First-principles data

Li3CuP3 in C2/m; DFT-r2SCAN; CIELAB lightness: 59; CIELAB a* (+ red, − green): -3; b* coordinate in CIELAB colour space: -1; chroma (C*_ab): 3
stannite Cu₂HgSnS₄; DFT-r2SCAN; CIELAB lightness: 58; CIELAB a* (+ red, − green): 0.00; b* coordinate in CIELAB colour space: 2; chroma (C*_ab): 2
YMgGaGe₂ in P3m1, #156; DFT-r2SCAN; CIELAB lightness: 74; CIELAB a* (+ red, − green): 3; b* coordinate in CIELAB colour space: -6; chroma (C*_ab): 7
CaAg₂Ge₂ in P4/nmm, #129; DFT-r2SCAN; CIELAB lightness: 77; CIELAB a* (+ red, − green): 12; b* coordinate in CIELAB colour space: 16; chroma (C*_ab): 20